Q: What does r2SCAN with HSE06 band edges give for antisite Sr on the Mg sublattice in strontium magnesium molybdenum oxide (Sr₂MgMoO₆) (I4/m)?
A: The zero phonon line (electron capture at charge +1) is 2.56 eV, the relaxation energy (electron capture at charge +1) is 1.33 eV, the mean phonon energy (electron capture at charge +1) is 56 meV, the lower bound on the Huang Rhys factor (electron capture at charge +1) is 23.6, the classical barrier to nonradiative capture (electron capture at charge +1) is 0.28 eV and the emission peak if radiative (electron capture at charge +1) is 1.23 eV.

Task: estimate the r2SCAN with HSE06 band edges result for a La-on-Ca substitution in monoclinic WCaSr₂O₆ (remark: further charges may be stable).
Answer: zero phonon line (hole capture at charge 0) 4.06 eV, relaxation energy (hole capture at charge 0) 0.82 eV, mean phonon energy (hole capture at charge 0) 82 meV, lower bound on the Huang Rhys factor (hole capture at charge 0) 10.0, classical barrier to nonradiative capture (hole capture at charge 0) 3.20 eV and emission peak if radiative (hole capture at charge 0) 3.24 eV

Task: estimate the r2SCAN with HSE06 band edges result for antisite N on the B sublattice in CaSr₂BN₃ (P4/mmm) (remark: further charges may be stable).
Answer: zero phonon line (hole capture at charge -1) 1.39 eV, relaxation energy (hole capture at charge -1) 0.94 eV, mean phonon energy (hole capture at charge -1) 97 meV and classical barrier to nonradiative capture (hole capture at charge -1) 0.05 eV

Task: estimate the r2SCAN+rVV10 with HSE06 band edges result for the Se self-interstitial in TiCuPSe₅ (P1̄).
Answer: zero phonon line (electron capture at charge +1) 0.56 eV, relaxation energy (electron capture at charge +1) 0.31 eV, mean phonon energy (electron capture at charge +1) 19 meV, lower bound on the Huang Rhys factor (electron capture at charge +1) 15.9 and classical barrier to nonradiative capture (electron capture at charge +1) 0.05 eV

Task: estimate the r2SCAN+rVV10 with HSE06 band edges result for a H vacancy defect in Cu(C₄H₄N₂)(SCN) (P2₁) (at (0.38, 0.57, 0.39), Wyckoff 2a).
Answer: zero phonon line (hole capture at charge -1) 1.64 eV, relaxation energy (hole capture at charge -1) 0.45 eV and emission peak if radiative (hole capture at charge -1) 1.19 eV

Task: estimate the r2SCAN with HSE06 band edges result for a Si-on-Sb substitution in AgK₂Sb₃O₉ (Pn3̄) (remark: further charges may be stable).
Answer: zero phonon line (electron capture at charge 0) 1.32 eV, relaxation energy (electron capture at charge 0) 0.94 eV, mean phonon energy (electron capture at charge 0) 56 meV, lower bound on the Huang Rhys factor (electron capture at charge 0) 16.8 and classical barrier to nonradiative capture (electron capture at charge 0) 0.04 eV

Task: estimate the r2SCAN+rVV10 with HSE06 band edges result for interstitial Zn in 2H-tungsten(IV) selenide (remark: further charges may be stable).
Answer: zero phonon line (hole capture at charge 0) 0.79 eV, relaxation energy (hole capture at charge 0) 0.03 eV, emission peak if radiative (hole capture at charge 0) 0.76 eV and emission width at 300 K (hole capture at charge 0) 0.10 eV

Task: estimate the r2SCAN with HSE06 band edges result for the Mg self-interstitial in magnesium monosulfide (MgS) (R3m) (remark: further charges may be stable).
Answer: zero phonon line (hole capture at charge +1) 3.68 eV, mean phonon energy (hole capture at charge +1) 33 meV and emission peak if radiative (hole capture at charge +1) 2.68 eV

Task: estimate the r2SCAN with HSE06 band edges result for Cr on Al's site in Al2GeO4F2 (Pnma) (remark: further charges may be stable).
Answer: zero phonon line (electron capture at charge +1) 4.83 eV, relaxation energy (electron capture at charge +1) 1.10 eV, mean phonon energy (electron capture at charge +1) 91 meV, lower bound on the Huang Rhys factor (electron capture at charge +1) 12.1 and emission peak if radiative (electron capture at charge +1) 3.73 eV

Task: estimate the r2SCAN with HSE06 band edges result for the O self-interstitial in Cu₂CaO₄ (I4₁/a).
Answer: zero phonon line (electron capture at charge +1) 1.52 eV, relaxation energy (electron capture at charge +1) 0.63 eV, emission peak if radiative (electron capture at charge +1) 0.90 eV and emission width at 300 K (electron capture at charge +1) 0.48 eV

Task: estimate the r2SCAN with HSE06 band edges result for a N-on-O substitution in θ-aluminum(III) oxide (Wyckoff site 4i, x = 0.5, y = 0, z = 0.76).
Answer: zero phonon line (hole capture at charge -1) 3.44 eV, relaxation energy (hole capture at charge -1) 1.24 eV, mean phonon energy (hole capture at charge -1) 84 meV, lower bound on the Huang Rhys factor (hole capture at charge -1) 14.8, classical barrier to nonradiative capture (hole capture at charge -1) 0.98 eV and emission peak if radiative (hole capture at charge -1) 2.20 eV

Q: What does r2SCAN with HSE06 band edges give for a Ta vacancy defect in Ta₄Na₂O₁₁ (R3̄c) (crystallographic site 6b, atomic coordinates (0, 0, 0))?
A: The zero phonon line (electron capture at charge -1) is 2.75 eV, the relaxation energy (electron capture at charge -1) is 1.54 eV, the mean phonon energy (electron capture at charge -1) is 90 meV, the classical barrier to nonradiative capture (electron capture at charge -1) is 0.24 eV, the emission peak if radiative (electron capture at charge -1) is 1.22 eV and the emission width at 300 K (electron capture at charge -1) is 0.90 eV.

Task: estimate the r2SCAN+rVV10 with HSE06 band edges result for H vacancy in NaBr·2H2O (P21/c) (site 4e at 0.37 0.51 0.24).
Answer: zero phonon line (electron capture at charge 0) 3.70 eV, relaxation energy (electron capture at charge 0) 2.08 eV, mean phonon energy (electron capture at charge 0) 50 meV, classical barrier to nonradiative capture (electron capture at charge 0) 0.32 eV, emission peak if radiative (electron capture at charge 0) 1.63 eV and emission width at 300 K (electron capture at charge 0) 0.88 eV

Q: What does r2SCAN with HSE06 band edges give for Mg on Ge's site in Mg2GeS4 (Pnma) (remark: further charges may be stable)?
A: The zero phonon line (electron capture at charge +2) is 1.94 eV.

Task: estimate the r2SCAN with HSE06 band edges result for Cr on Ge's site in Ag2CdGeS4 (Pmn21).
Answer: zero phonon line (electron capture at charge +1) 1.38 eV, relaxation energy (electron capture at charge +1) 0.15 eV, emission peak if radiative (electron capture at charge +1) 1.23 eV and emission width at 300 K (electron capture at charge +1) 0.21 eV